When SnCd4Se5 (#82) (+1% isotropic strain within the (001) plane) is calculated with PBEsol, the energy relative to the unstrained structure is 0.568 meV atom⁻¹ and the mean in-plane stress σ∥ (positive = tensile) is 0.302 GPa. We ran PET-OMat-S (machine-learned potential) on Sc2Ru3Co (#166) (+1% [0001] uniaxial strain) and found that its energy relative to the unstrained structure is 1.066 meV atom⁻¹ and its tension-positive uniaxial stress is 2.175 GPa. When ordered Cd0.25Zn0.75O (#115) (-1.5% isotropic strain within the (001) plane) is calculated with WC, the energy relative to the unstrained structure is 1.541 meV atom⁻¹ and the mean in-plane stress σ∥ (positive = tensile) is -1.313 GPa. We ran PBEsol on ZnSeF (#5) (ε_biax = +2.4% in the (001) plane, all other strains zero) and found that its energy relative to the unstrained structure is 4.254 meV atom⁻¹ and its mean in-plane stress σ∥ (positive = tensile) is 1.302 GPa. When YCu4Zn2 (#139) (ε_biax = +2.25% in the (001) plane, all other strains zero) is calculated with PBEsol (remark: doubtful: two programs disagree under PBEsol), the energy relative to the unstrained structure is 11.78 meV atom⁻¹. When UIrGa5 (#123) (uniaxial strain ∥ [100]: +1.5%, transverse dimensions constant) is calculated with SevenNet-0 (machine-learned potential), the energy relative to the unstrained structure is 1.980 meV atom⁻¹ and the tension-positive uniaxial stress is 2.277 GPa. We ran EAM (force field) on CoPtPdNi5 (#123) (+1% [110] uniaxial strain) and found that its energy relative to the unstrained structure is 0.509 meV atom⁻¹ and its tension-positive uniaxial stress is 1.362 GPa. We ran r2SCAN on AgCuF6 (#148) (+2.4% isotropic strain within the (11-20) plane) (remark: doubtful: two programs disagree under PBEsol) and found that its energy relative to the unstrained structure is 4.370 meV atom⁻¹. When Cs3MoO3H3 (#146) (uniaxial strain ∥ [1-100]: +2%, transverse dimensions constant) is calculated with r2SCAN, the energy relative to the unstrained structure is 0.777 meV atom⁻¹ and the tension-positive uniaxial stress is 0.782 GPa. We ran SevenNet-l3i5 (machine-learned potential) on In2GaAlN4 (Imm2) (+2% biaxial strain in the (001) plane, other dimensions held) and found that its energy relative to the unstrained structure is 9.086 meV atom⁻¹ and its mean in-plane stress σ∥ (positive = tensile) is 5.106 GPa. When Mo2IrSi3 (P4/mmm) (+1% biaxial strain in the (110) plane) is calculated with PET-OMat-S (machine-learned potential), the energy relative to the unstrained structure is 2.408 meV atom⁻¹ and the mean in-plane stress σ∥ (positive = tensile) is 2.693 GPa. We ran MACE-MPA-0 (machine-learned potential) on pseudowollastonite-type strontium metasilicate (-1% isotropic strain within the (010) plane) and found that its energy relative to the unstrained structure is 1.377 meV atom⁻¹ and its mean in-plane stress σ∥ (positive = tensile) is -1.438 GPa. We ran LDA on Rb2Sc2F4Br3Cl (#107) (-1.5% isotropic strain within the (001) plane) and found that its energy relative to the unstrained structure is 5.004 meV atom⁻¹ and its mean in-plane stress σ∥ (positive = tensile) is -2.381 GPa. When Mg3MnO4 (#47) (-1.6% isotropic strain within the (010) plane) is calculated with PET-OMat-S (machine-learned potential), the energy relative to the unstrained structure is 4.577 meV atom⁻¹ and the mean in-plane stress σ∥ (positive = tensile) is -4.735 GPa. We ran PBEsol on MgCu2In2S5 (Cm) (+4.5% biaxial strain in the (010) plane) and found that its energy relative to the unstrained structure is 30.77 meV atom⁻¹ and its mean in-plane stress σ∥ (positive = tensile) is 5.046 GPa. When Cu2CdGeTe4 (I-42m) (+1.6% uniaxial strain along [001], other dimensions held) is calculated with r2SCAN, the energy relative to the unstrained structure is 1.541 meV atom⁻¹ and the tension-positive uniaxial stress is 1.067 GPa.